Calculated properties

Calculations on K3TmY2S6 [C2/m, No. 12] with r2SCAN+rVV10 yield an electron effective mass of 0.56 m_e.